KCdGeBr5 [C2/c] by r²SCAN+rVV10 → E(VB) − E(VB−1) 0.54 eV
rhombohedral AgNiTe$_2$ [R-3m, no. 166] by DFT (r2SCAN) → occupation n_4d per Ag atom 9.9, Ag 4d-band center vs. E$_F$ (occupied states) -4.58 eV, occupation n_3d per Ni atom 8.8, Ni 3d-band center vs. E$_F$ (occupied states) -2.21 eV, occupation n_5s per Te atom 1.9, Te 5s-band center vs. E$_F$ (occupied states) -11.80 eV
IrF4 [Fdd2], +1% biaxial strain in the (100) plane by MACE-MPA-0 (machine-learned potential) (remark: doubtful: it relaxed to a cell whose proportions differ from the given one's by over 8%) → volume 14 A^3/atom
(010)-oriented monoclinic ZrVO$_4$ surface [C2/m, no. 12], ZrVO$_4$ termination above ZrVO$_4$ by r²SCAN+U → magnetization integrated within the sphere around each topmost V atom 0.73 Bohr magnetons
TaSiAs [P4/nmm], dilute Sb solute by DFT (r2SCAN) (remark: it replaces As) → E$_{sol}$ at the solubility limit 0.51 eV, relaxation volume ΔV$_{rel}$ 6.4 Å³ per solute atom
orthorhombic La$_3$NiGa$_8$Al$_2$ [Pmmm, no. 47] by DFT (r2SCAN) → ΔH$_f$ -0.7 eV atom⁻¹
Tb2Se3 [Pnma] by r²SCAN+rVV10 → density ρ 7.53 g/cm3, energy relative to competing phases -68 meV atom⁻¹
2H-CuInO$_2$ [P6$_3$/mmc, no. 194] by DFT (r2SCAN) → V$_{zz}$ at the Cu nucleus -8.62 ×10²¹ V/m², EFG asymmetry (Cu) 0.00, absolute value of the nuclear quadrupole coupling constant of copper 45.9 MHz, highest ν$_{NQR}$(Cu) 22.9 MHz, V$_{zz}$ at the In nucleus 7.78 ×10²¹ V/m², EFG asymmetry (In) 0.00
Ca4Bi2O [I4/mmm] by vdW-DF-C09 → ΔH$_f$ -1.7 eV atom⁻¹
tetragonal CaLa$_2$Si$_2$ [P4/mbm, no. 127] by DFT (r2SCAN) → mean atoms-in-molecules (AIM) charge on Ca 1.24 e, mean atoms-in-molecules (AIM) charge on La 1.17 e, mean atoms-in-molecules (AIM) charge on Si -1.63 e
Cu2Al [P-3m1] by DFT (r2SCAN) → theoretical band gap E$_g$ 0.0 eV
zinc-blende ZnS [F-43m], Sb on S's site, in the growth that favours it most by r²SCAN with HSE06 band edges → defect formation energy at mid-gap 1.70 eV